Calculated properties

monoclinic ordered Ga0.125Al0.875N (Cm), valence-band holes
functional: HSE06 with spin–orbit coupling
Seebeck coefficient S at T = 900 K and doping concentration 1e+18 cm⁻³: 751 μV K⁻¹
Seebeck coefficient S at T = 900 K and doping concentration 1e+19 cm⁻³: 553 μV K⁻¹
Seebeck coefficient S at T = 900 K and doping concentration 1e+20 cm⁻³: 359 μV K⁻¹
Seebeck coefficient S at T = 900 K and doping concentration 1e+21 cm⁻³: 193 μV K⁻¹

orthorhombic Ca2PO3N (Pnma), CB electrons
functional: r²SCAN with spin–orbit coupling
Seebeck coefficient S at T = 900 K and doping concentration 1e+18 cm⁻³: -634 μV K⁻¹
Seebeck coefficient S at T = 900 K and doping concentration 1e+19 cm⁻³: -437 μV K⁻¹
Seebeck coefficient S at T = 900 K and doping concentration 1e+20 cm⁻³: -256 μV K⁻¹
Seebeck coefficient S at T = 900 K and doping concentration 1e+21 cm⁻³: -129 μV K⁻¹

MgCu4Sn (F-43m), holes
functional: HSE06 with spin–orbit coupling
Seebeck coefficient S at T = 900 K and doping concentration 1e+18 cm⁻³: 17 μV K⁻¹
Seebeck coefficient S at T = 900 K and doping concentration 1e+19 cm⁻³: 17 μV K⁻¹
Seebeck coefficient S at T = 900 K and doping concentration 1e+20 cm⁻³: 18 μV K⁻¹
Seebeck coefficient S at T = 900 K and doping concentration 1e+21 cm⁻³: 22 μV K⁻¹

m-ZrO2, CB electrons
functional: r²SCAN with spin–orbit coupling
Seebeck coefficient S at T = 900 K and doping concentration 1e+18 cm⁻³: -761 μV K⁻¹
Seebeck coefficient S at T = 900 K and doping concentration 1e+19 cm⁻³: -562 μV K⁻¹
Seebeck coefficient S at T = 900 K and doping concentration 1e+20 cm⁻³: -365 μV K⁻¹
Seebeck coefficient S at T = 900 K and doping concentration 1e+21 cm⁻³: -179 μV K⁻¹

In2AlN3 (Cmc21), holes
functional: r²SCAN with spin–orbit coupling
Seebeck coefficient S at T = 900 K and doping concentration 1e+18 cm⁻³: 800 μV K⁻¹
Seebeck coefficient S at T = 900 K and doping concentration 1e+19 cm⁻³: 606 μV K⁻¹
Seebeck coefficient S at T = 900 K and doping concentration 1e+20 cm⁻³: 409 μV K⁻¹
Seebeck coefficient S at T = 900 K and doping concentration 1e+21 cm⁻³: 218 μV K⁻¹

Rb3TiF7 (P4/mbm), electrons
functional: r²SCAN with spin–orbit coupling
remark: The electrons are so heavy that they may hop rather than move in bands, which the calculation assumes
Seebeck coefficient S at T = 900 K and doping concentration 1e+18 cm⁻³: -892 μV K⁻¹
Seebeck coefficient S at T = 900 K and doping concentration 1e+19 cm⁻³: -693 μV K⁻¹
Seebeck coefficient S at T = 900 K and doping concentration 1e+20 cm⁻³: -495 μV K⁻¹
Seebeck coefficient S at T = 900 K and doping concentration 1e+21 cm⁻³: -294 μV K⁻¹

monoclinic Li4(OH)3Cl (P21/m), CB electrons
functional: r²SCAN with spin–orbit coupling
Seebeck coefficient S at T = 900 K and doping concentration 1e+18 cm⁻³: -574 μV K⁻¹
Seebeck coefficient S at T = 900 K and doping concentration 1e+19 cm⁻³: -377 μV K⁻¹
Seebeck coefficient S at T = 900 K and doping concentration 1e+20 cm⁻³: -190 μV K⁻¹

spinel Sn3N4 (Fd-3m), CB electrons
functional: r²SCAN with spin–orbit coupling
remark: The undoped crystal's own electrons and holes change the coefficient by 10 μV/K or more up to 10¹⁸ per cm³ at 900 K, and the second set's often at heavier doping and lower temperature too. Those values hang on the gap, and on giving electrons and holes the same relaxation time. r2SCAN usually makes a gap too narrow. HSE06 gives these bands a gap of 1.64 eV
Seebeck coefficient S at T = 900 K and doping concentration 1e+18 cm⁻³: -344 μV K⁻¹
Seebeck coefficient S at T = 900 K and doping concentration 1e+19 cm⁻³: -186 μV K⁻¹
Seebeck coefficient S at T = 900 K and doping concentration 1e+20 cm⁻³: -63 μV K⁻¹

trigonal CaTiTeO6 (P312), CB electrons
functional: HSE06 with spin–orbit coupling
Seebeck coefficient S at T = 900 K and doping concentration 1e+18 cm⁻³: -642 μV K⁻¹
Seebeck coefficient S at T = 900 K and doping concentration 1e+19 cm⁻³: -445 μV K⁻¹
Seebeck coefficient S at T = 900 K and doping concentration 1e+20 cm⁻³: -252 μV K⁻¹
Seebeck coefficient S at T = 900 K and doping concentration 1e+21 cm⁻³: -89 μV K⁻¹

GaGeSb (P-3m1), electrons
functional: r²SCAN with spin–orbit coupling
remark: The undoped crystal's own electrons and holes change the coefficient by 10 μV/K or more up to 10²⁰ per cm³ at 300 K, up to 10²⁰ at 600 K and up to 10²⁰ at 900 K, and the second set's often at heavier doping and lower temperature too. Those values, of which some even have their sign reversed, hang on the overlap, and on giving electrons and holes the same relaxation time. r2SCAN can close a real gap
Seebeck coefficient S at T = 900 K and doping concentration 1e+18 cm⁻³: -1 μV K⁻¹
Seebeck coefficient S at T = 900 K and doping concentration 1e+19 cm⁻³: -4 μV K⁻¹
Seebeck coefficient S at T = 900 K and doping concentration 1e+20 cm⁻³: -29 μV K⁻¹
Seebeck coefficient S at T = 900 K and doping concentration 1e+21 cm⁻³: -61 μV K⁻¹

tetragonal ThSiSe (I4/mmm), valence-band holes
functional: r²SCAN with spin–orbit coupling
remark: The undoped crystal's own electrons and holes change the coefficient by 10 μV/K or more up to 10²⁰ per cm³ at 300 K, up to 10²¹ at 600 K and up to 10²¹ at 900 K, and the second set's often at heavier doping and lower temperature too. Those values hang on the overlap, and on giving electrons and holes the same relaxation time. r2SCAN can close a real gap. HSE06 gives these bands no gap
Seebeck coefficient S at T = 900 K and doping concentration 1e+18 cm⁻³: 24 μV K⁻¹
Seebeck coefficient S at T = 900 K and doping concentration 1e+19 cm⁻³: 24 μV K⁻¹
Seebeck coefficient S at T = 900 K and doping concentration 1e+21 cm⁻³: 46 μV K⁻¹

trigonal Ba3CaGe2O8 (P-3m1), CB electrons
functional: r²SCAN with spin–orbit coupling
Seebeck coefficient S at T = 900 K and doping concentration 1e+18 cm⁻³: -526 μV K⁻¹
Seebeck coefficient S at T = 900 K and doping concentration 1e+19 cm⁻³: -330 μV K⁻¹
Seebeck coefficient S at T = 900 K and doping concentration 1e+20 cm⁻³: -150 μV K⁻¹

monoclinic Ba2Sr3CaMg2Si4O16 (Pm), valence-band holes
functional: r²SCAN with spin–orbit coupling
Seebeck coefficient S at T = 900 K and doping concentration 1e+18 cm⁻³: 859 μV K⁻¹
Seebeck coefficient S at T = 900 K and doping concentration 1e+19 cm⁻³: 661 μV K⁻¹
Seebeck coefficient S at T = 900 K and doping concentration 1e+20 cm⁻³: 463 μV K⁻¹
Seebeck coefficient S at T = 900 K and doping concentration 1e+21 cm⁻³: 265 μV K⁻¹

tetragonal CuAlSiSe4 (I-4), CB electrons
functional: HSE06 with spin–orbit coupling
Seebeck coefficient S at T = 900 K and doping concentration 1e+18 cm⁻³: -697 μV K⁻¹
Seebeck coefficient S at T = 900 K and doping concentration 1e+19 cm⁻³: -499 μV K⁻¹
Seebeck coefficient S at T = 900 K and doping concentration 1e+20 cm⁻³: -305 μV K⁻¹
Seebeck coefficient S at T = 900 K and doping concentration 1e+21 cm⁻³: -140 μV K⁻¹

rhombohedral Ag3Bi3TiS8 (R-3m), CB electrons
functional: r²SCAN with spin–orbit coupling
remark: The undoped crystal's own electrons and holes change the coefficient by 10 μV/K or more up to 10¹⁹ per cm³ at 600 K and up to 10²⁰ at 900 K, and the second set's often at heavier doping and lower temperature too. Those values, of which some even have their sign reversed, hang on the gap, and on giving electrons and holes the same relaxation time. r2SCAN usually makes a gap too narrow. HSE06 gives these bands a gap of 0.89 eV
Seebeck coefficient S at T = 900 K and doping concentration 1e+18 cm⁻³: 266 μV K⁻¹
Seebeck coefficient S at T = 900 K and doping concentration 1e+19 cm⁻³: 211 μV K⁻¹
Seebeck coefficient S at T = 900 K and doping concentration 1e+20 cm⁻³: -293 μV K⁻¹
Seebeck coefficient S at T = 900 K and doping concentration 1e+21 cm⁻³: -223 μV K⁻¹

BiSe2 (C2/m), electrons
functional: r²SCAN with spin–orbit coupling
remark: The undoped crystal's own electrons and holes change the coefficient by 10 μV/K or more up to 10¹⁸ per cm³ at 600 K and up to 10¹⁹ at 900 K, and the second set's often at heavier doping and lower temperature too. Those values hang on the gap, and on giving electrons and holes the same relaxation time. r2SCAN usually makes a gap too narrow. HSE06 gives these bands a gap of 0.70 eV
Seebeck coefficient S at T = 900 K and doping concentration 1e+18 cm⁻³: -39 μV K⁻¹
Seebeck coefficient S at T = 900 K and doping concentration 1e+19 cm⁻³: -303 μV K⁻¹
Seebeck coefficient S at T = 900 K and doping concentration 1e+20 cm⁻³: -228 μV K⁻¹
Seebeck coefficient S at T = 900 K and doping concentration 1e+21 cm⁻³: -85 μV K⁻¹

rock-salt BaO (Fm-3m), CB electrons
functional: r²SCAN with spin–orbit coupling
Seebeck coefficient S at T = 900 K and doping concentration 1e+18 cm⁻³: -658 μV K⁻¹
Seebeck coefficient S at T = 900 K and doping concentration 1e+19 cm⁻³: -460 μV K⁻¹
Seebeck coefficient S at T = 900 K and doping concentration 1e+20 cm⁻³: -266 μV K⁻¹
Seebeck coefficient S at T = 900 K and doping concentration 1e+21 cm⁻³: -100 μV K⁻¹

Ba4Bi2O (I4mm), electrons
functional: r²SCAN with spin–orbit coupling
remark: The undoped crystal's own electrons and holes change the coefficient by 10 μV/K or more up to 10¹⁸ per cm³ at 600 K and up to 10¹⁹ at 900 K, and the second set's often at heavier doping and lower temperature too. Those values hang on the gap, and on giving electrons and holes the same relaxation time. r2SCAN usually makes a gap too narrow. HSE06 gives these bands a gap of 0.49 eV
Seebeck coefficient S at T = 900 K and doping concentration 1e+18 cm⁻³: -30 μV K⁻¹
Seebeck coefficient S at T = 900 K and doping concentration 1e+19 cm⁻³: -253 μV K⁻¹
Seebeck coefficient S at T = 900 K and doping concentration 1e+20 cm⁻³: -165 μV K⁻¹
Seebeck coefficient S at T = 900 K and doping concentration 1e+21 cm⁻³: -97 μV K⁻¹

monoclinic Hg2SO4 (P2/c), valence-band holes
functional: HSE06 with spin–orbit coupling
Seebeck coefficient S at T = 900 K and doping concentration 1e+18 cm⁻³: 573 μV K⁻¹
Seebeck coefficient S at T = 900 K and doping concentration 1e+19 cm⁻³: 376 μV K⁻¹
Seebeck coefficient S at T = 900 K and doping concentration 1e+20 cm⁻³: 190 μV K⁻¹
Seebeck coefficient S at T = 900 K and doping concentration 1e+21 cm⁻³: 70 μV K⁻¹

LaMgCuP2 (P3m1), holes
functional: r²SCAN with spin–orbit coupling
remark: The undoped crystal's own electrons and holes change the coefficient by 10 μV/K or more up to 10¹⁸ per cm³ at 600 K and up to 10¹⁹ at 900 K, and the second set's often at heavier doping and lower temperature too. Those values hang on the gap, and on giving electrons and holes the same relaxation time. r2SCAN usually makes a gap too narrow. HSE06 gives these bands a gap of 1.03 eV
Seebeck coefficient S at T = 900 K and doping concentration 1e+18 cm⁻³: 95 μV K⁻¹
Seebeck coefficient S at T = 900 K and doping concentration 1e+19 cm⁻³: 406 μV K⁻¹
Seebeck coefficient S at T = 900 K and doping concentration 1e+20 cm⁻³: 275 μV K⁻¹
Seebeck coefficient S at T = 900 K and doping concentration 1e+21 cm⁻³: 125 μV K⁻¹

K3AuGe4 (Pmmn), holes
functional: r²SCAN with spin–orbit coupling
remark: The undoped crystal's own electrons and holes change the coefficient by 10 μV/K or more up to 10¹⁸ per cm³ at 900 K, and the second set's often at heavier doping and lower temperature too. Those values hang on the gap, and on giving electrons and holes the same relaxation time. r2SCAN usually makes a gap too narrow. HSE06 gives these bands a gap of 1.13 eV
Seebeck coefficient S at T = 900 K and doping concentration 1e+18 cm⁻³: 380 μV K⁻¹
Seebeck coefficient S at T = 900 K and doping concentration 1e+19 cm⁻³: 501 μV K⁻¹
Seebeck coefficient S at T = 900 K and doping concentration 1e+20 cm⁻³: 313 μV K⁻¹
Seebeck coefficient S at T = 900 K and doping concentration 1e+21 cm⁻³: 142 μV K⁻¹

tetragonal Zn2GaPN4 (I-4), valence-band holes
functional: HSE06 with spin–orbit coupling
Seebeck coefficient S at T = 900 K and doping concentration 1e+18 cm⁻³: 801 μV K⁻¹
Seebeck coefficient S at T = 900 K and doping concentration 1e+19 cm⁻³: 603 μV K⁻¹
Seebeck coefficient S at T = 900 K and doping concentration 1e+20 cm⁻³: 406 μV K⁻¹
Seebeck coefficient S at T = 900 K and doping concentration 1e+21 cm⁻³: 220 μV K⁻¹

rhombohedral Bi2Sb2Te3Se3 (R3m), CB electrons
functional: HSE06 with spin–orbit coupling
Seebeck coefficient S at T = 900 K and doping concentration 1e+20 cm⁻³: -108 μV K⁻¹

Cu2ZnGeTe2S2 (C2), electrons
functional: r²SCAN with spin–orbit coupling
remark: The undoped crystal's own electrons and holes change the coefficient by 10 μV/K or more up to 10¹⁸ per cm³ at 600 K and up to 10¹⁹ at 900 K, and the second set's often at heavier doping and lower temperature too. Those values hang on the gap, and on giving electrons and holes the same relaxation time. r2SCAN usually makes a gap too narrow. HSE06 gives these bands a gap of 0.93 eV
Seebeck coefficient S at T = 900 K and doping concentration 1e+18 cm⁻³: -126 μV K⁻¹
Seebeck coefficient S at T = 900 K and doping concentration 1e+19 cm⁻³: -200 μV K⁻¹
Seebeck coefficient S at T = 900 K and doping concentration 1e+20 cm⁻³: -186 μV K⁻¹
Seebeck coefficient S at T = 900 K and doping concentration 1e+21 cm⁻³: -75 μV K⁻¹

wurtz-stannite AgCd2GaSe4, CB electrons
functional: r²SCAN with spin–orbit coupling
Seebeck coefficient S at T = 900 K and doping concentration 1e+18 cm⁻³: -356 μV K⁻¹
Seebeck coefficient S at T = 900 K and doping concentration 1e+19 cm⁻³: -176 μV K⁻¹
Seebeck coefficient S at T = 900 K and doping concentration 1e+20 cm⁻³: -61 μV K⁻¹

orthorhombic Ga2Te2S (Imm2), valence-band holes
functional: r²SCAN with spin–orbit coupling
Seebeck coefficient S at T = 900 K and doping concentration 1e+18 cm⁻³: 693 μV K⁻¹
Seebeck coefficient S at T = 900 K and doping concentration 1e+19 cm⁻³: 496 μV K⁻¹
Seebeck coefficient S at T = 900 K and doping concentration 1e+20 cm⁻³: 307 μV K⁻¹
Seebeck coefficient S at T = 900 K and doping concentration 1e+21 cm⁻³: 151 μV K⁻¹

K2CuVSe4 (Fddd), holes
functional: r²SCAN with spin–orbit coupling
remark: The undoped crystal's own electrons and holes change the coefficient by 10 μV/K or more up to 10¹⁸ per cm³ at 900 K, and the second set's often at heavier doping and lower temperature too. Those values hang on the gap, and on giving electrons and holes the same relaxation time. r2SCAN usually makes a gap too narrow
Seebeck coefficient S at T = 900 K and doping concentration 1e+18 cm⁻³: 589 μV K⁻¹
Seebeck coefficient S at T = 900 K and doping concentration 1e+19 cm⁻³: 564 μV K⁻¹
Seebeck coefficient S at T = 900 K and doping concentration 1e+20 cm⁻³: 369 μV K⁻¹
Seebeck coefficient S at T = 900 K and doping concentration 1e+21 cm⁻³: 179 μV K⁻¹

trigonal BaCa2MgSi2O8 (P-3m1), CB electrons
functional: r²SCAN with spin–orbit coupling
Seebeck coefficient S at T = 900 K and doping concentration 1e+18 cm⁻³: -542 μV K⁻¹
Seebeck coefficient S at T = 900 K and doping concentration 1e+19 cm⁻³: -346 μV K⁻¹
Seebeck coefficient S at T = 900 K and doping concentration 1e+20 cm⁻³: -168 μV K⁻¹
Seebeck coefficient S at T = 900 K and doping concentration 1e+21 cm⁻³: -96 μV K⁻¹

ZnWO4 (C2/c), electrons
functional: HSE06 with spin–orbit coupling
Seebeck coefficient S at T = 900 K and doping concentration 1e+18 cm⁻³: -786 μV K⁻¹
Seebeck coefficient S at T = 900 K and doping concentration 1e+19 cm⁻³: -588 μV K⁻¹
Seebeck coefficient S at T = 900 K and doping concentration 1e+20 cm⁻³: -390 μV K⁻¹
Seebeck coefficient S at T = 900 K and doping concentration 1e+21 cm⁻³: -194 μV K⁻¹

monoclinic K2U2O7 (P21/c), CB electrons
functional: r²SCAN with spin–orbit coupling
Seebeck coefficient S at T = 900 K and doping concentration 1e+18 cm⁻³: -722 μV K⁻¹
Seebeck coefficient S at T = 900 K and doping concentration 1e+19 cm⁻³: -526 μV K⁻¹
Seebeck coefficient S at T = 900 K and doping concentration 1e+20 cm⁻³: -328 μV K⁻¹
Seebeck coefficient S at T = 900 K and doping concentration 1e+21 cm⁻³: -135 μV K⁻¹

trigonal K2PdF6 (P-3m1), valence-band holes
functional: r²SCAN with spin–orbit coupling
remark: The holes are so heavy that they may hop rather than move in bands, which the calculation assumes
Seebeck coefficient S at T = 900 K and doping concentration 1e+18 cm⁻³: 865 μV K⁻¹
Seebeck coefficient S at T = 900 K and doping concentration 1e+19 cm⁻³: 666 μV K⁻¹
Seebeck coefficient S at T = 900 K and doping concentration 1e+20 cm⁻³: 468 μV K⁻¹
Seebeck coefficient S at T = 900 K and doping concentration 1e+21 cm⁻³: 268 μV K⁻¹

olivine-type MgAl2S4, valence-band holes
functional: HSE06 with spin–orbit coupling
Seebeck coefficient S at T = 900 K and doping concentration 1e+18 cm⁻³: 793 μV K⁻¹
Seebeck coefficient S at T = 900 K and doping concentration 1e+19 cm⁻³: 595 μV K⁻¹
Seebeck coefficient S at T = 900 K and doping concentration 1e+20 cm⁻³: 397 μV K⁻¹
Seebeck coefficient S at T = 900 K and doping concentration 1e+21 cm⁻³: 202 μV K⁻¹